Compound & Symmetry & Functional & Result \\
\hline
Pd5Au2Zn2 & C2/m & DFT-r2SCAN & cell volume 272.5 Å³; number of formula units Z 2 \\
Li$_2$MgHfO$_4$ & No. 119 & DFT-r2SCAN & unit-cell volume (Z = 2) 156.6 Å³ \\
FeNi6Pt5 & Immm & DFT-r2SCAN & unit cell volume 308.4 Å³; number of formula units Z 2 \\
NbV$_3$O$_8$ & No. 12 & DFT-r2SCAN & volume of the conventional unit cell (Z = 2) 299.3 Å³ \\
LiMn$_3$F$_7$ & No. 15 & PBE+U & volume of the conventional unit cell 590.9 Å³; number of formula units Z 4 \\
Fe$_2$AlGe & No. 123 & OFR2 & unit-cell volume 45.28 Å³; number of atoms in the cell 4 \\
Ge$_3$Te$_5$S & No. 9 & DFT-r2SCAN & unit-cell volume (36 atoms) 1318 Å³ \\
La$_3$Cu$_3$Bi$_4$ & No. 220 & r2SCANh & unit cell volume 1022 Å³; number of formula units Z 4 \\
AgNiF$_3$ & No. 62 & r2SCAN+U & unit cell volume 243.0 Å³; number of formula units Z 4; volume per atom 12.15 Å³ \\
TaN & No. 186 & DFT-r2SCAN & volume of the unit cell (Z = 2) 51.79 Å³ \\
VRuRhGe & No. 119 & DFT-r2SCAN & unit cell volume (Z = 2) 108.6 Å³ \\
K$_4$UTa$_3$O$_{12}$ & No. 229 & r2SCAN+U & conventional cell volume 540.4 Å³; number of atoms in the cell 40; volume per atom 13.51 Å³ \\
La$_2$O$_2$(CO$_3$) & No. 15 & r2SCAN+D4 & cell volume V (Z = 12) 1372 Å³ \\
Fe$_3$Zn$_2$ & No. 2 & DFT-r2SCAN & cell volume 125.0 Å³; number of formula units Z 2 \\
hexagonal diamond Si & No. 194 & DFT-PBEsol & cell volume V (4 atoms) 80.22 Å³ \\
LaYTi$_2$O$_6$ & No. 123 & MACE-MPA-0 (machine-learned potential) & unit-cell volume 121.2 Å³; number of atoms in the cell 10 \\